{"compound": "As12FeIr2LaMn", "space_group": "P-1", "method": "PBEsol", "unit cell volume (17 atoms) [Å³]": 303.1, "volume per atom [Å³]": 17.83}
{"compound": "ScAl3C3", "space_group": "P63/mmc", "method": "r2SCAN", "unit-cell volume (Z = 2) [Å³]": 162.1}
{"compound": "CsMo3O8", "space_group": "P-3m1", "method": "r2SCAN+U", "volume of the unit cell [Å³]": 237.8, "number of atoms in the cell": 12}
{"compound": "Cd3TeSe2", "space_group": "Cm", "method": "Stillinger-Weber (force field)", "cell volume V [Å³]": 712.3, "number of atoms in the cell": 24}
{"compound": "CaNNi2Si2", "space_group": "I4/mmm", "method": "PBEsol", "unit cell volume (Z = 2) [Å³]": 161.8, "volume per atom [Å³]": 13.48}
{"compound": "Al4LaY", "space_group": "F-43m", "method": "HSEsol", "volume of the unit cell (Z = 4) [Å³]": 504.6, "volume per atom [Å³]": 21.02}
{"compound": "BaBe3O4", "space_group": "P-62c", "method": "r2SCAN", "unit cell volume (Z = 2) [Å³]": 172.6}
{"compound": "Lu2In2Se5S", "space_group": "Cm", "method": "rVV10", "conventional cell volume [Å³]": 564.4, "number of formula units Z": 2}